DFT results

According to LDA, Ca1 Y5 [Cm] has a cell volume (Z = 2) of 368.4 Å³.
At the MACE-MPA-0 (machine-learned potential) level, Al1 Au1 Se4 Si1 [I-4] shows a unit cell volume (14 atoms) of 349.3 Å³ and a volume per atom of 24.95 Å³.